DFT-r2SCAN run on Sm4Re3Al5 [Amm2] finished: volume of the conventional unit cell (24 atoms) = 480.0 Å³
SevenNet-0 (machine-learned potential) run on Ba8N4BrClI2 [P2/m] finished: volume of the conventional unit cell (16 atoms) = 495.1 Å³